We ran HSE06 on trigonal B$_3$PSb$_2$ in P3m1 and found that its conventional cell volume is 94.36 Å³, its number of formula units Z is 1 and its volume per atom is 15.73 Å³.
When rhombohedral SrSbO$_3$ in R3 is calculated with MACE-MPA-0+D3(BJ) (machine-learned potential), the conventional cell volume (hexagonal axes) is 467.4 Å³ and the number of formula units Z is 6.